Calculations on ordered Ba0.25Sr0.75 (space group Pmmm) with DFT (r2SCAN) yield a modulus of rigidity of 5.2 GPa, a Young modulus of 13.4 GPa, a Poisson's ratio σ of 0.29, a ρ of 2.81 g/cm^3, a bulk modulus of elasticity of 10.9 GPa and a Ranganathan–Ostoja-Starzewski anisotropy index of 6.5.
With DFT (r2SCAN), we obtain for Y2AgAu3Ga4 (space group P-4m2) a modulus of rigidity of 30.2 GPa, a Young modulus of 82.8 GPa, a Poisson's ratio σ of 0.37, a ρ of 9.82 g/cm^3, a bulk modulus of elasticity of 107 GPa and a Ranganathan–Ostoja-Starzewski anisotropy index of 0.32.
With r2SCAN+U, we obtain for Li2Ni3RhO8 (space group C2/m) a modulus of rigidity of 65.3 GPa and a Young modulus of 168 GPa.
Measurements on K2S5 (P212121) find a density of 2.128 g/cm³. Calculations on K2S5 (space group P2_12_12_1) with r2SCAN+rVV10 yield a modulus of rigidity of 9.4 GPa, a Young modulus of 23.9 GPa, a Poisson's ratio σ of 0.28, a ρ of 2.23 g/cm^3, a bulk modulus of elasticity of 17.9 GPa and a Ranganathan–Ostoja-Starzewski anisotropy index of 0.10.